When Sr3PbO4 (space group R3m) is calculated with HSEsol, the unit-cell volume (hexagonal axes) is 405.1 Å³ and the number of atoms in the cell is 24.
When La11CuNb4O28 (space group P1, #1) is calculated with r2SCAN, the unit-cell volume is 647.7 Å³, the number of atoms in the cell is 44 and the volume per atom is 14.72 Å³.
We ran PBEsol on Ni2ZnSn4 (space group C2/m) and found that its unit-cell volume is 268.1 Å³ and its number of atoms in the cell is 14.
We ran PET-OMat-S (machine-learned potential) on Ta2NbVO10 (space group Pm, #6) and found that its unit-cell volume is 193.2 Å³, its number of atoms in the cell is 14 and its volume per atom is 13.80 Å³.
When Zr5Al2C3 (space group R-3m) is calculated with r2SCAN, the unit-cell volume (hexagonal axes, Z = 3) is 496.8 Å³.
We ran r2SCAN on Ta3SiBi2 (space group P-1, #2) and found that its unit-cell volume (Z = 8) is 1087 Å³.
When Pt5Sn2 (space group P4/mmm) is calculated with r2SCAN, the unit-cell volume is 122.9 Å³ and the number of atoms in the cell is 7.
When zinc dichloride (space group I-42d, #122) is calculated with r2SCAN, the unit-cell volume (12 atoms) is 309.6 Å³ and the volume per atom is 25.80 Å³.
We ran PET-OMat-S (machine-learned potential) on 2H-CuYO2 and found that its unit-cell volume is 124.5 Å³ and its number of formula units Z is 2.
When Cs3CuGeTe4 (space group P2_12_12_1, #19) is calculated with r2SCAN, the unit-cell volume (36 atoms) is 1491 Å³ and the volume per atom is 41.42 Å³.
We ran SevenNet-l3i5 (machine-learned potential) on Ti3MoCo2Si3 (space group Amm2, #38) and found that its unit-cell volume is 246.6 Å³ and its number of formula units Z is 2.
When C (space group Fd-3m) is calculated with r²SCAN+D3(BJ), the unit-cell volume is 44.95 Å³, the number of atoms in the cell is 8 and the volume per atom is 5.619 Å³.
When Ni3Cu2Ge (space group Cmmm, #65) is calculated with r2SCAN, the unit-cell volume (Z = 2) is 134.4 Å³.
We ran PET-MAD-S 1.6 (machine-learned potential) on MgCd2BeS4 (space group Pm, #6) and found that its unit-cell volume (8 atoms) is 173.2 Å³.
When LiSc2SbTe2 (space group P-3m1, #164) is calculated with r2SCAN, the unit-cell volume (Z = 1) is 155.8 Å³.
We ran LDA on ZnSnO2 (space group P4mm, #99) and found that its unit-cell volume (4 atoms) is 64.45 Å³.
We ran PBE on PbGaB2O5F (space group Pmn2_1, #31) and found that its unit-cell volume is 260.4 Å³, its number of formula units Z is 2 and its volume per atom is 13.02 Å³.
We ran r²SCAN+rVV10 on Cs2PbTeSe (space group P2_1/m, #11) and found that its unit-cell volume is 479.1 Å³, its number of atoms in the cell is 10 and its volume per atom is 47.91 Å³.
We ran PBEsol on NaBaAgSnTe4 (space group I-4, #82) and found that its unit-cell volume is 545.7 Å³ and its number of formula units Z is 2.
When titanium(III) borate (space group C2/c, #15) is calculated with r2SCAN, the unit-cell volume (20 atoms) is 188.0 Å³.
We ran r2SCAN on CsPbTlCl6 (space group P312, #149) and found that its unit-cell volume is 343.3 Å³ and its number of atoms in the cell is 9.
We ran r2SCAN on RbPbAs (space group P6_3mc, #186) and found that its unit-cell volume is 213.9 Å³ and its number of atoms in the cell is 6.
When Ni2Ge (space group Pnma) is calculated with PBE, the unit-cell volume is 144.0 Å³, the number of formula units Z is 4 and the volume per atom is 12.00 Å³.
We ran r2SCAN on bismuth fluoride (space group P-3c1, #165) and found that its unit-cell volume (24 atoms) is 308.1 Å³.
We ran PET-OMat-S (machine-learned potential) on cubic potassium hexachlorotellurate(IV) (space group Fm-3m, #225) and found that its unit-cell volume (36 atoms) is 1119 Å³.
When Ca2LaS3 (space group P-3m1, #164) is calculated with PBEsol, the unit-cell volume (6 atoms) is 138.1 Å³ and the volume per atom is 23.01 Å³.
When LiAlPtSn (space group F-43m, #216) is calculated with LDA, the unit-cell volume is 249.2 Å³ and the number of formula units Z is 4.
When Ta2MoCo (space group P4/mmm, #123) is calculated with r2SCAN, the unit-cell volume (Z = 1) is 61.68 Å³.
We ran r2SCAN on Ca2Ni3IrGa4 (space group P-4m2, #115) and found that its unit-cell volume (10 atoms) is 167.6 Å³ and its volume per atom is 16.76 Å³.
We ran r2SCAN on YRhAl5 (space group P4/mmm, #123) and found that its unit-cell volume is 125.8 Å³, its number of atoms in the cell is 7 and its volume per atom is 17.97 Å³.
We ran PBE on AuGaSTe (space group R3m, #160) and found that its unit-cell volume (hexagonal axes, 12 atoms) is 323.7 Å³.
We ran PET-OMat-S (machine-learned potential) on Ta2AsP (space group Imm2, #44) and found that its unit-cell volume is 133.9 Å³ and its number of formula units Z is 2.